Calculations on cubic ReSTe (F4̄3m) with vdW-DF3-opt2 yield a unit cell volume (Z = 16) of 1025 Å³ and a volume per atom of 21.36 Å³.
Calculations on monoclinic KLaO₆Zr₂ (C2/m) with DFT (r2SCAN) yield a unit cell volume (Z = 2) of 380.2 Å³.
With DFT (r2SCAN), we obtain for O3-type NaCrS2 (R-3m) a unit cell volume (hexagonal axes) of 214.6 Å³ and a number of atoms in the cell of 12.
Calculations on orthorhombic MoNW (Imma) with GAM yield a unit cell volume (12 atoms) of 146.0 Å³ and a volume per atom of 12.17 Å³.
With DFT (PBE), we obtain for Ca4PtO6 (R-3c) a unit cell volume (hexagonal axes) of 871.9 Å³ and a number of atoms in the cell of 66.
With vdW-DF, we obtain for monoclinic MoS₄Sn (P2/m) a unit cell volume (6 atoms) of 140.5 Å³.
With DFT (PBEsol), we obtain for monoclinic ordered AlP₀.₂₅As₀.₂₅Sb₀.₅ (Cm) a unit cell volume of 403.2 Å³ and a number of atoms in the cell of 16.
Calculations on tetragonal GePdSi (I4̄m2) with PET-OMat-S (machine-learned potential) yield a unit cell volume (6 atoms) of 106.2 Å³ and a volume per atom of 17.70 Å³.
With r2SCAN+rVV10, we obtain for triclinic Au₂Cl₁₃ (P1̄) a unit cell volume (15 atoms) of 385.7 Å³.
Calculations on tetragonal Ni₄Sc₅Y (P4/mmm) with DFT (r2SCAN) yield a unit cell volume (Z = 1) of 181.5 Å³.
With DFT (r2SCAN), we obtain for trigonal InNi₃SbSn₄ (P3m1) a unit cell volume (9 atoms) of 201.8 Å³ and a volume per atom of 22.42 Å³.
Calculations on rhombohedral rubidium metaborate (R3̄c) with HSEsol yield a unit cell volume (hexagonal axes, 72 atoms) of 1138 Å³.
With HISS, we obtain for triclinic La₂MoO₆Y (P1) (remark: not the ground state) a unit cell volume (Z = 2) of 309.7 Å³ and a volume per atom of 15.49 Å³.
Calculations on cubic dimagnesium carbide (Fm3̄m) with PET-OMat-S (machine-learned potential) yield a unit cell volume of 163.0 Å³ and a number of atoms in the cell of 12.
With r2SCAN+rVV10, we obtain for tetragonal BiLa₂Te (I4₁/amd) a unit cell volume (16 atoms) of 560.6 Å³ and a volume per atom of 35.04 Å³.
Calculations on MgYAuGa (F-43m) with DFT (PBEsol) yield a unit cell volume (16 atoms) of 317.0 Å³ and a volume per atom of 19.81 Å³.
With GFN1-xTB (tight binding), we obtain for rhombohedral titanium(IV) sulfide (R3m) (remark: doubtful: it relaxed to a cell whose proportions differ from the given one's by over 8%) a unit cell volume (hexagonal axes, 9 atoms) of 152.1 Å³.
Calculations on NbFeSb (F-43m) with DFT (PBE) yield a unit cell volume (12 atoms) of 211.5 Å³.
With SevenNet-0 (machine-learned potential), we obtain for IrIn6Ge2O8 (Fm-3m) a unit cell volume of 1085 Å³ and a number of formula units Z of 4.
Calculations on orthorhombic As₄Cd₂GeSn (Ama2) with MACE-MPA-0 (machine-learned potential) yield a unit cell volume of 913.4 Å³ and a number of formula units Z of 4.
Calculations on cubic Br₆NaRb₂Sc (Fm3̄m) with r2SCAN+rVV10 yield a unit cell volume of 1287 Å³ and a number of formula units Z of 4.
With DFT (LDA), we obtain for CeAu2Sn2 (I4/mmm) a unit cell volume (Z = 2) of 228.9 Å³.
Calculations on hexagonal CoLuSi (P6̄2m) with DFT (r2SCAN) yield a unit cell volume of 146.0 Å³ and a number of formula units Z of 3.
Calculations on monoclinic GeMn₂Si (P2₁) with PET-OMat-S (machine-learned potential) yield a unit cell volume of 100.4 Å³ and a number of formula units Z of 2.
With DFT (LDA), we obtain for orthorhombic Cd₃SeTe₂ (C222) a unit cell volume (Z = 2) of 332.0 Å³.
With hybrid DFT (HSE06), we obtain for tetragonal Cl₂Li₄O (I4/mmm) a unit cell volume of 184.7 Å³, a number of atoms in the cell of 14 and a volume per atom of 13.20 Å³.
Calculations on triclinic CuGeLiMgSTe₃ (P1) with hybrid DFT (HSE06) yield a unit cell volume (8 atoms) of 214.6 Å³ and a volume per atom of 26.83 Å³.
Calculations on orthorhombic Cl₅CsLi₄ (Amm2) with DFT (PBE) yield a unit cell volume of 483.2 Å³ and a number of formula units Z of 2.
With DFT (PBEsol), we obtain for tetragonal CaGeIr₂Ti (I4̄m2) a unit cell volume (Z = 2) of 181.7 Å³.
Calculations on orthorhombic CeNi₄Si (Cmmm) with DFT (PBE) yield a unit cell volume of 167.0 Å³ and a number of atoms in the cell of 12.
Calculations on hexagonal tungsten dinitride (P6₃/mmc) with DFT (r2SCAN) yield a unit cell volume of 57.05 Å³ and a number of atoms in the cell of 6.
With PET-OMat-S (machine-learned potential), we obtain for tetragonal CoLaP (I4₁md) a unit cell volume (12 atoms) of 227.3 Å³ and a volume per atom of 18.95 Å³.